[HSE06 + SOC] CaScO(AsO4) (C2/c), electrons: S (300 K, doping 1e+18 cm⁻³) = -401 μV/K, S (300 K, doping 1e+19 cm⁻³) = -211 μV/K, S (300 K, doping 1e+20 cm⁻³) = -68 μV/K
[r2SCAN] V7Ru (Im-3m): perceptual lightness L* = 81, a* = 0.00, CIELAB yellow-blue coordinate b* = 3, CIELAB chroma = 3
[r2SCAN] RuCuAl6 (P2/m), Va_Cu⁰ center, 32-atom cell: average DOS within approximately ±0.4 eV of the Fermi level = 0.405 states/eV per atom
[r2SCAN+rVV10] anti-Th3P4-type Y4Sb3: elastic stiffness C11 = 136 GPa, elastic stiffness C12 = 36.9 GPa, elastic stiffness C44 = 29.8 GPa
[r2SCAN] La2Zn17 (R-3m), (10-11) surface, outermost layer a half layer of Zn, subsurface LaZn2: work function φ = 3.69 eV
[r2SCAN+D3(BJ)] TaPCl (Cm): formation energy = -0.73 eV per atom
[r2SCAN] Sr2Pt (P-62m): N(E_F) with SOC = 0.19 per eV per atom
[r2SCAN] Fe13Si2 (P-1), (10-1) surface: E_surf = 2.49 J/m2
[HSE06] V5Pd (Cmmm), at 4.5 GPa: softest optical mode frequency at q = 0 (negative if unstable) = 155.5 cm^-1
[r2SCAN+rVV10] RuTe2 (110)/K3AuO (110) stack: work of separation = 0.76 J/m2, shortest interfacial contact distance = 1.97 angstrom, interface dipole Δ = 3.10 eV
[r2SCAN+rVV10 with HSE06 band edges] AlInAs2 (001) [zincblende (100)]/Ba2ZnN2 (001) heterojunction: VBO (film relative to the substrate) = -0.137 eV, CBO (film relative to the substrate) = 0.0774 eV
[r2SCAN] VRhIrZn (Pmm2): abs(m_spin) on V (SOC) = 0.88 Bohr magnetons, net spin moment with SOC = 0.95 μB per formula unit